Compound  Space group  Case  Method  Remark  Linear specific heat coefficient γ [mJ/(mol K²)]
Ru<sub>3</sub>Co<sub>2</sub> intermetallic  I4/mmm, #139  +1.2% uniaxial strain parallel to [001]  PBEsol+DMFT  -  28.790
CoSn2  I4/mcm  +2% uniaxial strain along [100]  PBEsol+DMFT  -  4.671
Zr<sub>2</sub>TiGa intermetallic  P4/mmm, #123  -  PBEsol+DMFT  -  7.980
cobalt aluminum silicide Co<sub>2</sub>AlSi<sub>2</sub>  P-3m1, #164  -0.75% isotropic strain within the (10-10) plane  PBEsol+DMFT  -  3.860
Fe5AlSi4  P4/mmm  -  PBEsol+DMFT  -  8.08
Co4PtNiAl2  Cmmm  -  PBEsol+DMFT  -  78.112
Fe3B  Pnma  -  PBEsol+DMFT  -  43.56
Ni3Sb4  C2/m  -  PBEsol+DMFT  -  8.750
perovskite LuNiO<sub>3</sub>  Pnma, #62  strained +4.5% in shear between [010] and [100]  PBEsol+DMFT  -  13.635
RuFeCo<sub>4</sub> intermetallic  Pmmm, #47  -  PBEsol+DMFT  -  42.942
Mo1 Se3 Ta1 Te1  P3m1, #156  -  PBEsol+DMFT  -  7.296
TiCo2As2  P-3m1  -  PBEsol+DMFT  -  14.265
Co<sub>2</sub>AgCu intermetallic  I-4m2, #119  -  PBEsol+DMFT  -  83.84
barium manganese nitride BaMnN<sub>3</sub>  Cmcm, #63  -  PBEsol+DMFT  -  4.590
C1 Hf1 N3 Ti3  P4/mmm, #123  -  PBEsol+DMFT  -  8.456
silver copper gallium sulfide AgCu<sub>2</sub>GaS<sub>4</sub>  Pmn2<sub>1</sub>, #31  -2% uniaxial strain parallel to [001]  PBEsol+DMFT  -  16.408
Ta2MoCo6Al3  P4/mmm  -  PBEsol+DMFT  -  19.98
Sc<sub>2</sub>Co<sub>2</sub>RuIr intermetallic  C2/m, #12  -  PBEsol+DMFT  -  29.088
LaNiO2  P4/mmm  -1% biaxial strain in the (100) plane  PBEsol+DMFT  doubtful: the differences between the cells may be largely numerical noise or rounding  25.492
Sr<sub>2</sub>RhGa intermetallic  R3m, #160  -  PBEsol+DMFT  -  7.272
CrIr<sub>3</sub> intermetallic  P6<sub>3</sub>/mmc, #194  +1.5% uniaxial strain parallel to [0001]  PBEsol+DMFT  -  11.292
Pd<sub>2</sub>AuCu<sub>2</sub> intermetallic  C2/m, #12  -  PBEsol+DMFT  -  3.195
Co6RuNi  Pmm2  -  PBEsol+DMFT  -  100.40
hafnium niobium nitride Hf<sub>3</sub>NbN<sub>4</sub>  Fmmm, #69  -  PBEsol+DMFT  -  6.128
Ta2Co6B  Fm-3m  (111) surface, 12.7 Å film  PBEsol+DMFT  -  44.847
TiAgAl<sub>5</sub> intermetallic  P4/mmm, #123  -  PBEsol+DMFT  -  7.119
CoPtNi<sub>2</sub> intermetallic  I4/mmm, #139  -  PBEsol+DMFT  -  57.92
hafnium titanium phosphide HfTiP  P-62m, #189  -  PBEsol+DMFT  -  5.517
TaMoCo4Al2  P4/mmm  -1.5% biaxial strain in the (001) plane  PBEsol+DMFT  -  65.176
Co<sub>4</sub>PtAl<sub>5</sub> intermetallic  P4/mmm, #123  (1 1 0)-oriented surface, film thickness 4.0 Å  PBEsol+DMFT  -  56.10
FePd3B4  Pmm2  -  PBEsol+DMFT  -  18.784
Nb3CON  Imm2  -  PBEsol+DMFT  -  1.854